DFT results

Task: estimate the DFT (PBEsol) result for MgHgSeTe (R3m, No. 160).
Answer: unit cell volume (hexagonal axes, 12 atoms) 365.6 Å³

Q: What does DFT (PBE) give for alpha-germanium monotelluride?
A: The cell volume (hexagonal axes, Z = 3) is 173.3 Å³ and the volume per atom is 28.89 Å³.

Task: estimate the DFT (r2SCAN) result for NbPdSi (Pnma, No. 62).
Answer: cell volume (12 atoms) 180.7 Å³

Q: What does HSEsol give for BaAgO2 (P4/mmm, No. 123)?
A: The unit cell volume (4 atoms) is 64.43 Å³ and the volume per atom is 16.11 Å³.

Task: estimate the r2SCAN+rVV10 result for titania (P-31m, No. 162).
Answer: volume of the conventional unit cell 91.08 Å³ and number of atoms in the cell 9

Q: What does r2SCAN+U give for Na2Co2MnO6 (C2/m)?
A: The volume of the conventional unit cell (Z = 2) is 224.8 Å³.

Q: What does DFT (r2SCAN) give for Mg3CuGa2 (Pnma, No. 62)?
A: The unit-cell volume is 432.5 Å³ and the number of formula units Z is 4.

Task: estimate the DFT (r2SCAN) result for Pd5NiGe4 (Pm, No. 6).
Answer: volume of the conventional unit cell (Z = 1) 155.7 Å³

Task: estimate the DFT (PBEsol) result for ZnCdTi4O10 (Amm2, No. 38).
Answer: cell volume V 440.7 Å³ and number of formula units Z 2

Q: What does r2SCAN+rVV10 give for TmBiCl6 (C2, No. 5)?
A: The unit cell volume is 476.6 Å³ and the number of formula units Z is 2.

Q: What does DFT (PBEsol) give for Ti4AlC2S (P-6m2)?
A: The unit cell volume is 103.0 Å³ and the number of formula units Z is 1.

Task: estimate the r2SCAN+U result for TiHCl2 (C2/m, No. 12).
Answer: cell volume 382.4 Å³ and number of atoms in the cell 16

Task: estimate the hybrid DFT (HSE06) result for 2H-gallium(III) arsenide.
Answer: volume of the conventional unit cell 91.77 Å³ and number of formula units Z 2

Task: estimate the SevenNet-0 (machine-learned potential) result for Hf5BSn3 (P63/mcm).
Answer: conventional cell volume (Z = 2) 362.4 Å³

Task: estimate the rVV10 result for SiBiTe3 (R-3).
Answer: unit cell volume (hexagonal axes) 1030 Å³ and number of formula units Z 6

Task: estimate the optB86b-vdW result for PdAgCoIn (P3m1, No. 156).
Answer: cell volume 64.30 Å³ and number of atoms in the cell 4

Q: What does DFT (PBEsol) give for Cd3Hg2Se4Te (R3m, No. 160)?
A: The unit-cell volume (hexagonal axes) is 886.3 Å³ and the number of formula units Z is 3.

Q: What does PBE+D3(BJ) give for TaWS2Se2 (P3m1, No. 156)?
A: The unit cell volume is 115.6 Å³, the number of atoms in the cell is 6 and the volume per atom is 19.27 Å³.

Q: What does DFT (r2SCAN) give for In6WO12 (R-3, No. 148)?
A: The unit cell volume (hexagonal axes, Z = 3) is 702.2 Å³.

Task: estimate the r2SCAN+rVV10 result for LaMg2Bi3 (Pmc2_1, No. 26).
Answer: unit-cell volume 360.7 Å³ and number of formula units Z 2

Task: estimate the DFT (r2SCAN) result for TiAuIn (P6_3/mmc, No. 194).
Answer: conventional cell volume (Z = 2) 110.9 Å³

Q: What does DFT (r2SCAN) give for chalcopyrite ZnGeAs2 (I-42d)?
A: The volume of the unit cell (Z = 4) is 359.5 Å³.

Q: What does r2SCAN+rVV10 give for Pt3Sb4Se2 (P31m, No. 157)?
A: The cell volume V is 201.7 Å³, the number of atoms in the cell is 9 and the volume per atom is 22.41 Å³.

Task: estimate the hybrid DFT (HSE06) result for NaLi2S9 (Imm2).
Answer: unit cell volume 506.4 Å³ and number of formula units Z 2